DFT results

Mg3HgS4 (Pmn21), S on Hg's site / r²SCAN with HSE06 band edges / transition level above valence band (+2/+1): 0.44 eV / transition level below conduction band (+2/+1): 2.78 eV / transition level above valence band (+1/0): 0.92 eV / transition level below conduction band (+1/0): 2.30 eV / transition level above valence band (0/-1): 2.09 eV / transition level below conduction band (0/-1): 1.13 eV